At the DFT (r2SCAN) level, Na2SrN6 in Immm shows a volume of the conventional unit cell of 256.1 Å³ and a number of atoms in the cell of 18.

According to PET-OMat-S+D3(BJ) (machine-learned potential), monoclinic KAg₃Te₂ in C2/m has a unit-cell volume of 635.2 Å³ and a number of formula units Z of 4.

According to PET-OMat-S (machine-learned potential), monoclinic NaLa₂TlS₄ in P2/m has a cell volume (Z = 1) of 224.8 Å³.

At the r2SCAN+rVV10 level, monoclinic Cs₃TaSb₈ in C2 shows a cell volume V of 1085 Å³ and a number of atoms in the cell of 24.